Computed values

compound, space group, method, result
Bi₄SeS, P3m1, rev-vdW-DF2, cell volume (12 atoms) 362.1 Å³
Ca₃Mn₂TiO₈, P1, PBE+U, cell volume 346.9 Å³; number of formula units Z 2
Fe3Ge, Fm-3m, LDA, cell volume (Z = 4) 173.8 Å³; volume per atom 10.86 Å³
Hf₂Nb₃Mo, Cmmm, HSE, cell volume (Z = 2) 227.3 Å³
TiSeHBr, R3m, HSE06+D3, cell volume (hexagonal axes) 200.5 Å³; number of formula units Z 3
MgVO3, Cmcm, r²SCAN, cell volume 277.2 Å³; number of atoms in the cell 20
ZrNiCuAl, P3̄m1, GGA-PBEsol, cell volume (8 atoms) 117.2 Å³; volume per atom 14.65 Å³
Ba₂GaTaO₆, Fm3̄m, GGA-PBEsol, cell volume 517.6 Å³; number of formula units Z 4
Mg4Co3PtSb4, P-43m, HISS, cell volume 219.6 Å³; number of atoms in the cell 12
Mn₂IrPd₂Cu, P4̄m2, r²SCAN, cell volume (Z = 2) 167.0 Å³
ZrSnSSe3, P3m1, r²SCAN+rVV10, cell volume (Z = 1) 152.0 Å³
TiC₃O₈, Cmmm, r²SCAN, cell volume 213.4 Å³; number of formula units Z 2
cubic perovskite BaRuO₃, Pm3̄m, GGA-PBE, cell volume (5 atoms) 66.16 Å³
LaScC₂, C2/m, r²SCAN+rVV10, cell volume 276.3 Å³; number of formula units Z 4; volume per atom 17.27 Å³
Li3As, P63/mmc, PET-OMat-S (machine-learned potential), cell volume 128.6 Å³; number of atoms in the cell 8; volume per atom 16.08 Å³
HfAg, P4/nmm, GGA-PBEsol, cell volume 74.97 Å³; number of atoms in the cell 4; volume per atom 18.74 Å³
Cd₃Se₂Te, Imm2, r²SCAN, cell volume (Z = 2) 370.3 Å³
Zr₅Tl, Cmmm, GGA-PBEsol, cell volume (Z = 2) 264.0 Å³; volume per atom 22.00 Å³
LiYCu₂P₂, P3̄m1, r²SCAN, cell volume (Z = 1) 89.70 Å³
CsYV₂O₆, P4/mmm, GGA-PBE, cell volume (Z = 1) 119.5 Å³
RbNaTeBr₆, P312, PET-OMat-S (machine-learned potential), cell volume 371.7 Å³; number of formula units Z 1
Hf₃ScAs₂, P4̄m2, GGA-PBEsol, cell volume 110.5 Å³; number of formula units Z 1; volume per atom 18.41 Å³
HfNiSi, Pnma, r²SCAN, cell volume (12 atoms) 173.0 Å³
CoFe, Cmmm, GGA-PBEsol, cell volume (4 atoms) 44.06 Å³; volume per atom 11.02 Å³
MgBe₃SiC₃, R3m, r²SCAN, cell volume (hexagonal axes) 209.8 Å³; number of atoms in the cell 24
BaEr2ZnO5, Pnma, r²SCAN+D3, cell volume 479.5 Å³; number of atoms in the cell 36
CdHf₃N₄, Pm3̄m, r²SCAN, cell volume 95.65 Å³; number of atoms in the cell 8
K₂Mg₂AsBi, P4mm, HSE, cell volume 181.6 Å³; number of atoms in the cell 6
AgPbI₃, Cmcm, AM05, cell volume 698.8 Å³; number of formula units Z 4
SrHgSn, P63mc, rev-vdW-DF2, cell volume 180.0 Å³; number of formula units Z 2
SrBiO₂I, Cmcm, r²SCAN+rVV10, cell volume (20 atoms) 454.0 Å³
Ba₂SrTaO₆, P1, GGA-PBEsol, cell volume (20 atoms) 322.8 Å³